DFT results

| formula | symmetry | functional | field gradient Vzz (Ni) [×10²¹ V/m²] | field gradient's asymmetry (Ni) | quadrupole coupling size (Ni) [MHz] | highest NQR line (Ni) [MHz] | field gradient Vzz (Te) [×10²¹ V/m²] | field gradient's asymmetry (Te) |
|---|---|---|---|---|---|---|---|---|
| nickel ditelluride (NiTe$_2$) | Pa$\bar{3}$, no. 205 | r2SCAN meta-GGA | -1.31 | 0.52 | 5.12 | 2.67 | 34.9 | 0.05 |